{"compound": "Fd-3m TiW(110) [bcc (110)] on I41/amd LuVO4(100)", "method": "r2SCAN+rVV10", "remark": "this method failed a lab check: work of separation", "work of separation (WoS) [J/m²]": 2.34}
{"compound": "Cu3VS4(110)/rhombohedral LaAlO3(10-14) stack", "method": "r2SCAN+rVV10", "work of separation (WoS) [J/m²]": 1.03, "minimum interfacial distance [Å]": 1.93}
{"compound": "AlInP2(100) [zincblende (110)]/rhombohedral BaTiO3(11-20) stack", "method": "r2SCAN+rVV10", "work of separation (WoS) [J/m²]": 1.67, "minimum interfacial distance [Å]": 1.82, "interfacial dipole [eV]": 2.36}
{"compound": "ZrS3(001)/GaF3(01-12) stack", "method": "r2SCAN+rVV10", "work of separation (WoS) [J/m²]": 0.173, "minimum interfacial distance [Å]": 2.93, "interfacial dipole [eV]": -0.139}
{"compound": "Nb(110) bonded to CdF2(111)", "method": "r2SCAN+rVV10", "remark": "this method failed its lab check", "interfacial cleavage energy [J/m²]": 2.14, "min(W_sep, 2γ_metal) [J/m²]": 2.14, "wetting angle [°]": 98}
{"compound": "CaCd2Sb2(10-11)/InSb(110) stack, lattice match 3", "method": "r2SCAN+rVV10", "work of separation (WoS) [J/m²]": 0.366, "minimum interfacial distance [Å]": 2.72, "interfacial dipole [eV]": -0.492}
{"compound": "B4C(010)/ScPtSb(110) stack", "method": "r2SCAN+rVV10", "work of separation (WoS) [J/m²]": 2.65, "minimum interfacial distance [Å]": 2.12, "interfacial dipole [eV]": 0.32}
{"compound": "TmN(100)/rhombohedral Ga2O3(10-11) stack", "method": "r2SCAN+rVV10", "work of separation (WoS) [J/m²]": 1.91, "minimum interfacial distance [Å]": 1.96, "interfacial dipole [eV]": -2.58}
{"compound": "ScPtSb(110)/GaSb(110) stack", "method": "r2SCAN+rVV10", "work of separation (WoS) [J/m²]": 1.84, "minimum interfacial distance [Å]": 2.71, "interfacial dipole [eV]": 0.125}
{"compound": "Os(0001)/NaScO2(0001) stack", "method": "r2SCAN+rVV10", "remark": "this method failed a lab check: work of separation", "work of separation (WoS) [J/m²]": 0.62}
{"compound": "Cu(100)/Y2O3(110) stack", "method": "r2SCAN+rVV10", "remark": "this method failed a lab check: work of separation", "work of separation (WoS) [J/m²]": 1.21}
{"compound": "Fm-3m LaS(100) on Pm-3m Fe4N(100)", "method": "r2SCAN+rVV10", "work of separation (WoS) [J/m²]": 1.97, "minimum interfacial distance [Å]": 2.16, "work function of LaS minus that of Fe4N [eV]": -2.17}